In2O3(110) (Ia-3) with a PdCu3(110) (Pm-3m) overlayer
functional: r2SCAN+rVV10
shortest nearest-neighbour distance across the interface: 1.90 Å
interface dipole barrier: -0.143 eV

IrPtTiMg (F-43m)
functional: SOGGA11
remark: doubtful: the cell is unstable against strain in DFT
C11: 100.5 GPa
C12: 216.4 GPa
C44: 92.68 GPa

AgAuF4 (I4/mcm)
functional: PBE0
theoretical minimum direct band gap: 4.30 eV
crystallographic density D_x: 6.69 g/cc
decomposition energy (negative if stable): -109 meV per atom

UO3 (C2/c)
functional: r²SCAN
formation energy: -3.20 eV atom⁻¹
measured: UO3 (phase not stated): formation enthalpy -294 kcal/mol (298 K)

cubic SnTe, point defect N_Te, 1 out of 16
functional: r2SCAN+SOC
theoretical electronic gap between occupied and empty levels: 0.000 eV

Cu2AuSiSe4 (I-42m)
functional: r²SCAN
K_0: 73 GPa

C14H12ClNO2 (P-1)
functional: HSE06
theoretical minimum direct band gap: 4.11 eV
theoretical E_g (with SOC): 4.07 eV

Ir8Rh2Fe (C2/m)
functional: HSE06
theoretical bandgap energy: 0.00 eV

FePtCo4 (Pmm2)
functional: PBEsol
crystallographic density D_x: 11.73 g/cc
average nearest-neighbor distance ⟨d_NN⟩: 2.427 Å
cell parameter a: 2.571 Å
unit cell dimension b: 3.484 Å
c: 7.690 Å
mean distance d_avg of the 12 nearest atoms from the Fe site: 2.569 Å

Ir2LaB2C (I4/mmm)
functional: r²SCAN
La-site V_zz: 1.18 ×10²¹ V/m²
η of the EFG at La: 0.00
absolute value of the nuclear quadrupole coupling constant of lanthanum: 5.86 MHz
highest ν_NQR(La): 1.26 MHz
η of the EFG at B: 0.00

CdS(110) (F-43m) grown on CaSnO3(01-12) (R-3)
functional: r2SCAN+rVV10 with HSE06 band edges
VBO (CdS − CaSnO3): 1.21 eV
CBO (CdS − CaSnO3): -1.48 eV

NiLiF4 (P2_1/c)
functional: r2SCAN+U
E_hull: 4 meV per atom
crystallographic density D_x: 3.87 g/cc

NiCoHfSi3 (R3m), under an applied pressure of 2 GPa
functional: PBEsol
lowest optical phonon frequency at Γ (imaginary shown as negative): 114.2 1/cm

Pt2Ni2Zr3As4 (Pm)
functional: r²SCAN
resistivity × MFP, worst axis: 123 ×10⁻¹⁶ Ω m²

Cu3MnSe4O12 (P-1)
functional: r2SCAN+U
atomic volume: 11.9 A^3/atom

CdAg2GeTe3S (P1)
functional: HSE06
formation energy: -0.30 eV atom⁻¹